DFT results

Task: estimate the PBEsol result for AlB2P3 in No. 156.
Answer: cell volume 85.37 Å³ and number of atoms in the cell 6

Q: What does r2SCAN give for Ce6C2NCl3 in No. 12?
A: The cell volume is 515.0 Å³ and the number of formula units Z is 2.

Q: What does PBEsol give for Co4Pt4Fe in No. 139?
A: The cell volume (18 atoms) is 229.3 Å³.

Task: estimate the PET-OMat-S (machine-learned potential) result for Cr5CsSe8 in No. 12.
Answer: cell volume (28 atoms) 634.0 Å³

Task: estimate the PBEsol result for Ga5NiSc6 in No. 65.
Answer: cell volume 424.7 Å³, number of formula units Z 2 and volume per atom 17.70 Å³

Q: What does r2SCAN give for Co6V2NbTi3CaNaSb8 in No. 6?
A: The cell volume (22 atoms) is 422.2 Å³.

Task: estimate the r²SCAN+rVV10 result for alpha-HfNBr.
Answer: cell volume (6 atoms) 126.0 Å³

Q: What does MACE-MPA-0 (machine-learned potential) give for IrBa2O6 in No. 225?
A: The cell volume is 584.7 Å³ and the number of formula units Z is 4.